{"formula": "Cu2C", "sg": "Pnnm", "xc": "AM05", "conventional cell volume (Z = 2) [Å³]": 62.23}
{"formula": "In2Ga2AlSb5", "sg": "I-4m2", "xc": "GGA-PBEsol", "remark": "doubtful: it relaxed to a cell whose proportions differ from the given one's by over 8%", "conventional cell volume [Å³]": 621.0, "number of atoms in the cell": 20}
{"formula": "ScZnAsO", "sg": "R-3m", "xc": "r²SCAN", "conventional cell volume (hexagonal axes) [Å³]": 374.5, "number of formula units Z": 6, "volume per atom [Å³]": 15.61}
{"formula": "Dy3In14Mo4S32", "sg": "R3m", "xc": "r²SCAN", "conventional cell volume (hexagonal axes) [Å³]": 3632, "number of formula units Z": 3}
{"formula": "FeCoB", "sg": "P4/mbm", "xc": "r²SCAN", "conventional cell volume [Å³]": 106.3, "number of atoms in the cell": 12}
{"formula": "PtNiCu2Al6", "sg": "P3m1", "xc": "r²SCAN", "conventional cell volume [Å³]": 146.9, "number of formula units Z": 1}
{"formula": "BeHg4Te5", "sg": "I-4", "xc": "r²SCAN", "conventional cell volume (20 atoms) [Å³]": 648.1, "volume per atom [Å³]": 32.40}
{"formula": "Cu5AuGa2Al4O12", "sg": "P2/m", "xc": "r²SCAN", "conventional cell volume [Å³]": 249.6, "number of atoms in the cell": 24}
{"formula": "Ca4Cu3Ga", "sg": "Amm2", "xc": "r²SCAN", "conventional cell volume (Z = 2) [Å³]": 389.8}
{"formula": "Ti3Mn2FeN", "sg": "Fd-3m", "xc": "GGA-PBEsol", "conventional cell volume [Å³]": 1316, "number of formula units Z": 16}
{"formula": "Au2Al2Sn", "sg": "P6_3/mmc", "xc": "r²SCAN", "conventional cell volume (10 atoms) [Å³]": 199.0, "volume per atom [Å³]": 19.90}
{"formula": "K3Os(SO2)(CN)4·H2O", "sg": "P-1", "xc": "r²SCAN+rVV10", "conventional cell volume (Z = 2) [Å³]": 546.1}
{"formula": "BaGa2Si2As2", "sg": "R-3m", "xc": "r²SCAN+rVV10", "conventional cell volume (hexagonal axes) [Å³]": 500.6, "number of atoms in the cell": 21}
{"formula": "B1 HfN", "xc": "GGA-PBEsol", "conventional cell volume (Z = 4) [Å³]": 91.23, "volume per atom [Å³]": 11.40}
{"formula": "U2RhCd8", "sg": "P4/mmm", "xc": "r²SCAN", "conventional cell volume (11 atoms) [Å³]": 249.6}
{"formula": "CoRuAl", "sg": "F-43m", "xc": "LAK", "remark": "doubtful", "conventional cell volume (12 atoms) [Å³]": 196.6}
{"formula": "Mn2P2S7", "sg": "C2", "xc": "r²SCAN", "conventional cell volume [Å³]": 500.7, "number of atoms in the cell": 22}
{"formula": "Li15Al2N2", "sg": "P3m1", "xc": "r²SCAN", "conventional cell volume [Å³]": 704.5, "number of atoms in the cell": 38, "volume per atom [Å³]": 18.54}
{"formula": "MgMnBO4", "sg": "Ccc2", "xc": "PBE+U", "conventional cell volume (Z = 8) [Å³]": 683.2}
{"formula": "CdZn3S4", "sg": "Pm", "xc": "SevenNet-0 (machine-learned potential)", "conventional cell volume [Å³]": 173.1, "number of formula units Z": 1, "volume per atom [Å³]": 21.64}
{"formula": "In3GaN3As", "sg": "Pm", "xc": "DFT-LDA", "conventional cell volume (Z = 1) [Å³]": 133.7}
{"formula": "Mg2AgRh", "sg": "Fm-3m", "xc": "PET-OMAD-S (machine-learned potential)", "conventional cell volume [Å³]": 253.6, "number of formula units Z": 4}
{"formula": "Cs2RbK2CuSb2", "sg": "R-3m", "xc": "r²SCAN+rVV10", "conventional cell volume (hexagonal axes, Z = 3) [Å³]": 917.0}
{"formula": "CoInCu4", "sg": "Pm", "xc": "GGA-PBEsol", "conventional cell volume (Z = 1) [Å³]": 76.35}